| crystal | symmetry | case | functional | remark | formation energy with the Fermi level at midgap [eV] |
|---|---|---|---|---|---|
| zinc tantalate | P4$_2$/mnm | vacant Ta site, under the most favorable growth conditions for the defect | r2SCAN with HSE06 band edges | - | 3.84 |
| Ba2OTe | P4/nmm | N on Te's site, in the growth that favours it most | r2SCAN+rVV10 with HSE06 band edges | - | 2.34 |
| wurtzite indium antimonide | - | N atom occupying a Sb lattice site, under the most favorable growth conditions for the defect | r2SCAN+rVV10 with HSE06 band edges | - | 2.32 |
| Ca$_2$AgBiS$_4$ (calcium silver bismuth sulfide) | Fmm2 | Sr atom occupying an Ag lattice site, under the most favorable growth conditions for the defect | r2SCAN with HSE06 band edges | - | 0.11 |
| Nb$_2$O$_2$(Se$_2$O$_5$)(SeO$_3$)$_2$ | Pc | O self-interstitial, under the most favorable growth conditions for the defect | r2SCAN with HSE06 band edges | further charges may be stable | 1.81 |
| ordered AgGaTe$_{0.5}$Se$_{1.5}$ | C2 | Fe atom occupying a Ga lattice site, under the most favorable growth conditions for the defect | r2SCAN+rVV10 with HSE06 band edges | - | 0.33 |
| luzonite-type InGa3P4 | P-43m | P vacancy, in the growth that favours it most | r2SCAN with HSE06 band edges | - | 2.58 |
| CdS | P63mc | Y on Cd's site, site 2a at 0 0 0, in the growth that favours it most | r2SCAN+rVV10 with HSE06 band edges | - | 0.27 |
| SrCa$_2$BiN (strontium calcium bismuth nitride) | P4/mmm | Li atom occupying a Ca lattice site, under the most favorable growth conditions for the defect | r2SCAN+rVV10 with HSE06 band edges | - | 0.52 |
| AlAsO4 | P3121 | As on Al's site, in the growth that favours it most | r2SCAN with HSE06 band edges | further charges may be stable | 1.21 |
| Ca$_3$Ga$_2$N$_4$ (calcium gallium nitride) | C2/c | La atom occupying a Ca lattice site, at (0.12, 0.36, 0.54), Wyckoff 8f, defect E$_{form}$ minimized over allowed chemical potentials | r2SCAN with HSE06 band edges | further charges may be stable | 0.57 |
| Mg2CdZnSe4 | I-42m | Cd vacancy, in the growth that favours it most | r2SCAN+rVV10 with HSE06 band edges | - | 1.75 |
| zinc antimonate | P4$_2$/mnm | H at an interstitial site, under the most favorable growth conditions for the defect | r2SCAN with HSE06 band edges | - | -0.58 |
| LaZn$_3$As$_3$ (lanthanum zinc arsenide) | Pnma | Pr atom occupying a La lattice site, under the most favorable growth conditions for the defect | r2SCAN with HSE06 band edges | - | 0.11 |
| Sr$_3$ZnPtO$_6$ (strontium zinc platinum oxide) | R-3c | Li atom occupying a Zn lattice site, under the most favorable growth conditions for the defect | r2SCAN with HSE06 band edges | further charges may be stable | -1.15 |
| Ba$_2$LaBiO$_6$ (barium lanthanum bismuth oxide) | C2/m | H at an interstitial site, under the most favorable growth conditions for the defect | r2SCAN with HSE06 band edges | further charges may be stable | 0.26 |